DFT results

SevenNet-l3i5+D3(BJ) (machine-learned potential) run on Zn2PI (R3m) finished: volume of the unit cell (hexagonal axes, Z = 3) = 296.5 Å³
PET-OMAD-S (machine-learned potential) run on Cs2PtC2 (P-3m1) finished: volume of the unit cell (5 atoms) = 140.1 Å³
GGA-PBEsol run on Co2RhNi3Cd6 (Immm) finished: volume of the unit cell = 349.9 Å³, number of formula units Z = 2
optB88-vdW run on sphalerite zinc(II) selenide finished: volume of the unit cell (8 atoms) = 193.0 Å³
r2SCAN+rVV10 run on KOH (caustic potash) (Cmc21) finished: volume of the unit cell = 158.8 Å³, number of atoms in the cell = 12
r²SCAN run on SrReO4 (P21/c) finished: volume of the unit cell (24 atoms) = 345.8 Å³, volume per atom = 14.41 Å³
r²SCAN run on Sc6N5F (C2/m) finished: volume of the unit cell = 276.7 Å³, number of atoms in the cell = 24
HSE run on ordered Mg0.75Cd0.25S0.25Se0.25Te0.5 (Cm) finished: volume of the unit cell (16 atoms) = 469.2 Å³
MS-PBEl run on Ti3Rh (Pm-3n) finished: volume of the unit cell = 125.9 Å³, number of formula units Z = 2
PET-OMat-S (machine-learned potential) run on K2CdSbH (P21/m) finished: volume of the unit cell (Z = 2) = 298.6 Å³
AM05 run on RuIrGeV (P4mm) finished: volume of the unit cell (Z = 1) = 53.96 Å³
r2SCAN+D4 run on Ca2Mg3Al (R-3m) finished: volume of the unit cell (hexagonal axes, Z = 3) = 467.9 Å³, volume per atom = 26.00 Å³
WC run on CuGaOSe (R3m) finished: volume of the unit cell (hexagonal axes, 12 atoms) = 196.4 Å³, volume per atom = 16.37 Å³
rMS-RPBEl run on ZrTiGe2Te2 (P4mm) finished: volume of the unit cell = 122.3 Å³, number of formula units Z = 1, volume per atom = 20.39 Å³
DFT-LDA run on Zr5Au3 (P4/mmm) finished: volume of the unit cell (8 atoms) = 157.3 Å³, volume per atom = 19.66 Å³
vdW-DF2 run on pyrochlore neodymium zirconium oxide finished: volume of the unit cell (Z = 8) = 1307 Å³